Crystal, Symmetry, Case, lab value, Method, Remark, Result
monoclinic tin hypothiodiphosphate, P2₁/c, -, -, r2SCAN, -, mean vibrational wavenumber of the Sn sublattice 71 cm-1; mean vibrational wavenumber of the P sublattice 405 cm-1; mean vibrational wavenumber of the S sublattice 228 cm-1
KCdCoCl5, C2/c, -, -, r²SCAN+U+rVV10, -, V_zz(K) 1.96 ×10²¹ V/m²; K-site field-gradient asymmetry parameter 0.09; magnitude of the K quadrupole coupling constant 2.86 MHz; max. NQR freq. (K) 1.43 MHz; V_zz(Cd) -8.74 ×10²¹ V/m²; Cd-site field-gradient asymmetry parameter 0.33
tetragonal Ti-Mo-Pt compound Ti₂MoPt, P4/mmm, -, -, optB88-vdW, "doubtful: the k-mesh, or the interpolation on it, may be too coarse", single-crystal elastic constant C11 262.8 GPa; single-crystal elastic constant C12 174.2 GPa
monoclinic Sb₃Se₆Y, P2₁/m, -, -, r²SCAN+rVV10, -, G-modulus 14 GPa; modulus of elasticity in tension 36 GPa
orthorhombic C₁₆H₁₂N₂O₈Zn, Fdd2, -, -, r²SCAN+rVV10, -, E_above_hull 218 meV atom⁻¹; cohesive energy E_c 5.20 eV/atom; mass density 1.87 g/cm³
orthorhombic bismuth oxide iodate, Pca2₁, "Cl-on-O substitution, at (0.15, 0.7, 0.23), Wyckoff 4a", -, r²SCAN+rVV10 with HSE06 band edges, -, ε(+1/−1) − E_v 2.51 eV; E_c − ε(+1/−1) 1.03 eV
Mn2CoAl, F-43m, -, -, r2SCAN, -, heat of formation -0.24 eV/atom
orthorhombic Ba₄GaO₈Sb, Cmmm, -, -, r2SCAN, -, Bader partial charge averaged over Ba sites 1.55 e; Bader partial charge averaged over Ga sites 1.95 e; Bader partial charge averaged over Sb sites 2.98 e; Bader partial charge averaged over O sites -1.39 e
rhombohedral Ti-Mo-Co compound TiMo₆Co, R3̄m, "double counting: fixed, kelvin: 600", -, "PBEsol+DMFT at 600 K with a fixed double counting, paramagnetic", -, energy gap from paramagnetic DMFT 0.0 eV; effective mass enhancement from dynamical mean-field theory 1.70; DMFT Sommerfeld coefficient C_el/T per formula unit 29.6 mJ/(mol K²); largest long-lived local moment of the paramagnet along a single axis from dynamical mean-field theory 0.80 μB; maximum DMFT instantaneous local moment √⟨m_z²⟩ 1.76 μB
Mn3Al5, I4/mmm, "neutral Mn vacancy, site 2a at 0 0 0, Mn-rich", -, r2SCAN, -, defect formation enthalpy ΔH_f 1.44 eV
tetragonal yttrium copper silver germanide (Y₂Cu₃AgGe₄), P4̄m2, -, -, r2SCAN, -, DOS at E_F 0.37 per eV per atom
C20H16N4O16Yb2, P-1, -, -, r²SCAN+rVV10 shifted to the HSE06 gap, -, direct absorption edge (α = 1 μm⁻¹) 3.38 eV; calculated absorption threshold measured from the band-gap energy 0.01 eV; direct absorption edge (α = 10 μm⁻¹) 3.42 eV; optical absorption coefficient for vertical transitions at a wavelength of 589 nm 0.00 per μm; ideal solar cell efficiency for a 0.5 μm thick absorber with direct absorption only 1.7 %
monoclinic Y-Ni-Pd compound Y₂NiPd, P2₁/m, -, -, r2SCAN, -, 44 component of the elastic stiffness tensor in Voigt notation 31.9 GPa; 55 component of the elastic stiffness tensor in Voigt notation 27.4 GPa; 66 component of the elastic stiffness tensor in Voigt notation 38.7 GPa; 15 component of the elastic stiffness tensor in Voigt notation -4.8 GPa; 25 component of the elastic stiffness tensor in Voigt notation 1.4 GPa; 35 component of the elastic stiffness tensor in Voigt notation -2.2 GPa
tetragonal Ta-Hf-W compound Ta₃HfW₂, P4/mmm, -, -, HSE06, -, heat of formation 0.00 eV/atom
P6422 TaSi2(10-10) on Pnnm RuSb2(010), -, -, -, r²SCAN+rVV10, this method failed a lab check: work of separation, separation work 2.03 J/m²
tetragonal yttrium rhodium arsenide (YRh₂As₂), P4/nmm, "neutral Rh interstitial, 30-atom simulation cell", -, HSEsol, -, average DOS within approximately ±0.4 eV of the Fermi level 0.400 states/eV per atom
monoclinic thallium copper zinc fluoride (Tl₃CuZn₂F₉), C2/m, -, -, r2SCAN, -, spontaneous magnetization 0.055 T
PaIr3, Pm-3m, -, -, r2SCAN, -, G-modulus 138 GPa; modulus of elasticity in tension 356 GPa
orthorhombic calcium vanadium oxide (CaV₄O₁₀), Pmm2, AFM stacking of FM (100) layers, -, HSE06, -, maximum local spin moment 0.988 μB
orthorhombic calcium aluminum arsenide (Ca₃AlAs₃), Cmce, -, -, r2SCAN, -, V/N 25.2 Å³/atom
Mo2SiO7, P2, -, -, r²SCAN+rVV10, the magnetic order is undecided, "maximum atomic magnetic moment μ_max 0.46 μB; spontaneous magnetization 0.04 T; magnitude of the spin polarization at the Fermi level 20 %; lowest energy among non-FM spin configurations, referenced to FM 0.0 meV per magnetic atom"
sudovikovite (platinum diselenide), -, -, "PtSe2 (1T, P-3m1): band gap = 0.62 eV (film, bilayer, scanning tunneling spectroscopy)", HSE06, -, calculated E_gap with SO coupling 0.00 eV
orthorhombic gadolinium yttrium oxide (GdY₇O₁₂), I2₁2₁2₁, -, -, r²SCAN shifted to the HSE06 gap, -, refractive index in the long-wavelength limit 1.89; ion-clamped dielectric constant 3.59; index of refraction at 589 nm 1.92; optical anisotropy Δn in the long-wavelength limit 0.000; birefringence at 589 nm 0.000; Abbe number 44
2H-LiNbS2, P63/mmc, electrons, -, HSE06 + spin-orbit coupling, -, maximum power factor divided by relaxation time at 300 K 18 ×10¹⁰ W/(m K² s); maximum power factor divided by relaxation time at 600 K 54 ×10¹⁰ W/(m K² s); maximum power factor divided by relaxation time at 900 K 88 ×10¹⁰ W/(m K² s)
m-hafnia, -, pair made of an O vacancy and a La-on-Hf substitution, -, HSE06, -, total magnetic moment in charge state +2 1 μB; total magnetic moment in charge state +1 0 μB; total magnetic moment in charge state 0 1 μB; total magnetic moment in charge state -1 0 μB; total magnetic moment in charge state -2 1 μB
monoclinic strontium ruthenium silicide (SrRu₂Si), P2₁/m, -, -, r2SCAN, -, V/N 20.0 Å³/atom
monoclinic CGe₅SiSn, Pm, -, -, r2SCAN, -, average DOS within approximately ±0.4 eV of the Fermi level 0.074 states/eV per atom
L12 Tl₃Yb, -, -, -, r2SCAN, -, minimum Yb–Tl interatomic distance 3.37 angstrom
monoclinic Pb₃S₂Se₄Sn₃, C2, (010) in-plane biaxial strain of -0.5%, -, PBEsol, -, strain energy per atom 0.434 meV atom⁻¹; mean in-plane normal stress in the tension-positive convention -0.531 GPa
orthorhombic As₄CuGe₂Si, Fmm2, -, -, r2SCAN, -, 44 component of the elastic stiffness tensor in Voigt notation 39.9 GPa; 55 component of the elastic stiffness tensor in Voigt notation 32.9 GPa; 66 component of the elastic stiffness tensor in Voigt notation 29.3 GPa
Pt5S2Se3Te5, P3m1, "neutral Se vacancy (site 2 of 3), 60-atom cell", -, rVV10, -, average DOS within approximately ±0.4 eV of the Fermi level 0.359 states/eV per atom
tetragonal Sr-Rh-Cu-Ga compound Sr₂Rh₃CuGa₄, P4̄m2, -, -, r2SCAN, -, Sr 4d projected DOS at the Fermi level (states/eV per Sr atom) 0.38; Rh 4d projected DOS at the Fermi level (states/eV per Rh atom) 0.55; Cu 3d projected DOS at the Fermi level (states/eV per Cu atom) 0.13; Ga 4s projected DOS at the Fermi level (states/eV per Ga atom) 0.064; Ga 4p projected DOS at the Fermi level (states/eV per Ga atom) 0.47